Crystal & Space group & Method & Mean linear thermal expansion coefficient at 300 K [10⁻⁶/K] & Mean Grüneisen parameter at 300 K & Heat capacity at constant pressure at 300 K [J/(mol K)] & Entropy at 298.15 K [J/(mol K)] \\
\hline
zincblende SiGe & - & DFT (LDA) & 4.017 & 0.603 & 43.04 & 50.86 \\
Ga$_3$TiN$_4$ & Pm-3m & DFT-r2SCAN & 11.28 & 2.265 & 164.24 & 156.08 \\
Hf$_2$SiGeO$_8$ & I-4m2 & DFT-PBEsol & 2.661 & 0.677 & 211.3 & 202.1 \\